Simulation summary

r2SCAN+DMFT at 600 K with no U on the anions, paramagnetic, from the conductivity under 0.5 eV gives Ti$_4$N (Cmmm) a ħω_p (DMFT, σ(ω) integrated from 0 to 0.5 eV) of 3.24 eV.

B3LYP predicts that MgTa$_2$N$_4$ (Fd$\bar{3}$m) has a magnetic moment of 0.00 μB per atom.

hybrid DFT (HSE06) predicts that HfAu$_4$ (I4/m) has a DOS within ~0.2 eV of E$_F$ of 0.178 states/eV per atom.

r2SCAN with HSE06 band edges gives Sn on In's site in Cu2InGaO4 (P-3m1) (in the growth that favours it most) a defect formation energy at mid-gap of 0.47 eV.

DFT (PBEsol) gives ScZr$_4$Cd (Cmmm) a lowest q = 0 optical phonon frequency ν$_{opt}$ (minus sign if imaginary) of 94.01 cm^-1.

DFT (r2SCAN) predicts that Fe6Zn2B (Fm-3m) has a main component V$_{zz}$ of the EFG tensor at Fe of -6.05 ×10²¹ V/m², a (V$_{xx}$ − V$_{yy}$)/V$_{zz}$ at the Fe site of 0.00, a main component V$_{zz}$ of the EFG tensor at Zn of 0.00 ×10²¹ V/m² and a main component V$_{zz}$ of the EFG tensor at B of 0.00 ×10²¹ V/m².

a dielectric-dependent hybrid + spin-orbit coupling gives the interface of KTaO$_3$ with Ca$_x$Pb$_{1-x}$SnO$_3$ (x = 0.5), (001) orientation, at the in-plane lattice constant of SrTiO$_3$ an E$_v$(first layer) - E$_v$(second layer) of -1.065 eV, a theoretical bandgap of the first layer of 3.854 eV and a theoretical bandgap of the second layer of 3.514 eV.

DFT (r2SCAN) gives Cu$_3$SiSeS$_3$ (Cm) a lightness in the CIE L*a*b* color space of 46, an a* value of 0.00, a b* value of -12 and a CIELAB chroma of 12.

r2SCAN+rVV10 predicts that Fd-3m LaRu2(100) on Fm-3m Cu(100), fit 2 has an ideal work of separation of 3.03 J/m^2, a shortest interfacial contact distance of 2.50 Å and a ΔΦ (film relative to the substrate) of -0.871 eV.

DFT (r2SCAN) gives Nd3MnGaS7 (P63) (at 600 K) a κ$_L$ along a of 0.88 W/mK, a κ$_L$ along b of 0.88 W/mK and a c-axis phonon thermal conductivity k$_{ph}$ of 1.3 W/mK.

r2SCAN+U gives Sr$_2$VMoO$_6$ (Cmmm) a valence-band effective DOS at 300 K of 6.5e+19 cm⁻³, an E(VB) − E(VB−1) in the spin channel of the valence-band maximum of 0.64 eV and an absolute energy difference between the majority- and minority-spin VBMs of 0.37 eV.

HSE06 + spin-orbit coupling gives manganese tetraphosphide (Cc) an intrinsic conductivity normalised by the scattering time τ along the axis of highest σ at 900 K of 0.00030 ×10¹⁸ per Ω m s, an undoped electrical conductivity normalised by relaxation time τ (second principal axis, 900 K) of 0.00030 ×10¹⁸ per Ω m s and a σ$_3$/τ (undoped, 900 K) of 0.00018 ×10¹⁸ per Ω m s.

optPBE-vdW gives Pb$_3$Zn$_2$STe$_4$ (R3m) (at 6 GPa) an atomic volume of 26.5 Å3/atom.

DFT (r2SCAN) predicts that Na$_2$Ag$_2$NpSe$_4$ (C2/m) has an unsigned on-site spin magnetic moment (Np, w/ SOC) of 2.93 μ_B.

SevenNet-0 (machine-learned potential) predicts that In$_5$NAs$_3$Sb (R3m) (at 0.5 GPa) has a lowest q = 0 optical phonon frequency ν$_{opt}$ (minus sign if imaginary) of 19.06 cm^-1.

Boltzmann equation in PET-OMat, on a structure that the potential relaxed and DFT didn't gives FeCrF$_6$ (P312) (temperature: 300) a mean lattice thermal conductivity κ$_L$ at 300 K (BTE, machine learning potential) of 11.65 W/mK, a BTE-calculated κ$_{latt}$ in the direction of easiest heat flow at 300 K (ML interatomic potential) of 16.02 W/mK, a smallest principal value of the MLIP-based BTE lattice thermal conductivity tensor at 300 K of 9.46 W/mK, a κ$_L$,max/κ$_L$,min at 300 K (MLIP, BTE) of 1.69, an average lattice thermal conductivity without isotope scattering at 300 K from the Boltzmann transport equation with a machine-learned interatomic potential of 11.67 W/mK and a mean ratio of phonon linewidth to phonon frequency at 300 K from the Boltzmann equation with MLIP force constants of 1.53 %.

r2SCAN+rVV10 shifted to the HSE06 gap predicts that Ag$_2$RuO$_2$F$_4$ (C2/m) has a refractive index n (λ → ∞) of 2.57, an optical dielectric constant of 6.62, a birefringence in the long-wavelength limit of 1.617, a Δn(589 nm) of 4.118 and a threshold energy for direct absorption of 1 per micrometer of 2.07 eV.

hybrid DFT (HSE06) predicts that PaBr4F (I4/m) has a theoretical energy band gap of 3.19 eV.

DFT (r2SCAN) gives Sc$_4$As$_2$Se$_3$ (C2/m) (treated as non-magnetic) an atomic volume of 22.7 Å3/atom.

DFT (r2SCAN) predicts that HfPt$_9$Sn$_2$ (P4/mmm) has a Hf-5d N(E$_F$) per eV per Hf atom of 0.023, a Pt-5d N(E$_F$) per eV per Pt atom of 0.33, a Sn-5s N(E$_F$) per eV per Sn atom of 0.002 and a Sn-5p N(E$_F$) per eV per Sn atom of 0.088.

DFT (r2SCAN) predicts that Ti$_4$Al$_2$CO (P$\bar{3}$m1) has a C$_{abs}$/V of a small sphere in water (400–700 nm) of 16 μm²/μm³ and a C$_{abs}$/V of a small sphere in water (700–1350 nm) of 5.2 μm²/μm³.

hybrid DFT (HSE06) gives VMo$_3$Ru$_4$ (P$\bar{6}$m2) (remark: doubtful) an elastic stiffness c44 of 96.63 GPa, a Poisson's ratio (Voigt–Reuss–Hill average) of 0.330, a v$_L$ (polycrystal) of 6.399 km/s, a transverse acoustic velocity v$_T$ in polycrystalline form of 3.223 km/s and an elastic Debye temperature θ$_D$ of 445.7 K.

AM05 predicts that Rb$_2$SnCl$_4$Br$_2$ (I4/mmm) has a theoretical energy band gap of 1.97 eV.

r2SCAN+rVV10 predicts that amorphous Al77Hf17Sr6 oxide (remark: a learned potential made the glass) has a harmonic phonon specific heat at 100 K of 0.172 J/g·K, a harmonic phonon specific heat at 150 K of 0.286 J/g·K, a harmonic phonon specific heat at 200 K of 0.385 J/g·K, a harmonic phonon specific heat at 250 K of 0.465 J/g·K, a harmonic phonon specific heat at 300 K of 0.528 J/g·K and a harmonic phonon specific heat at 400 K of 0.613 J/g·K.

r2SCAN+U gives Ba$_2$FeCmO$_6$ (Fm$\bar{3}$m) a real part of the dielectric constant at a wavelength of 633 nm of -0.54 and an optical dielectric constant (imaginary part, 633 nm) of 2.8.

DFT (PBEsol) gives Ca$_2$Au$_2$SeTeF$_2$ (P4mm) (remark: doubtful: the gap is so narrow that the bands may be inverted) a harmonic average of the effective mass of holes over crystal directions of 0.817 m_0.

r2SCAN+rVV10 shifted to the HSE06 gap predicts that BaTmAgSe$_3$ (Cmcm) has a refractive index at 589 nm for light polarized along a of 2.80, a b-axis refractive index at 589 nm of 2.71 and a refractive index along the c axis at 589 nm of 2.77.

r2SCAN+rVV10 predicts that NaErS$_2$(0001) grown on Ca$_2$Ge(100), lattice match 2 has an ideal work of separation of 1.09 J/m^2, a shortest interfacial contact distance of 2.69 Å and an interfacial dipole energy of -1.99 eV.

DFT (r2SCAN) predicts that ErIrIn (P$\bar{6}$2m) (remark: 4f levels left out) has a theoretical energy band gap of 0.00 eV.

DFT (r2SCAN) predicts that amorphous Zr$_{72}$Ni$_{22}$Mo$_6$ (remark: a learned potential made the glass; this method failed its lab check) has a thermal conductivity at 300 K of 5.44 W/mK, a κ$_{el}$(300 K) of 4.84 W/mK and a lattice thermal conductivity κ$_L$ at 300 K of 0.60 W/mK.

DFT (r2SCAN) gives Ti$_4$CrGe$_3$ (P$\bar{3}$1m) a magnetic moment of 0.09 μB per atom.

DFT (r2SCAN) gives substitutional yttrium on the zirconium site neighboring substitutional yttrium on the zirconium site (Y$_{Zr}$–Y$_{Zr}$) in HZO (Pc) (ordered alloy structure) (remark: the host may rearrange around Y_Zr–Y_Zr(+1); the host may rearrange around Y_Zr(+1)) a binding energy of the complex for Y$_{Zr}^{0}$ + Y$_{Zr}^{+}$ ⇌ (Y$_{Zr}$-Y$_{Zr}$)$^{+}$ (positive means attraction) of 0.34 eV.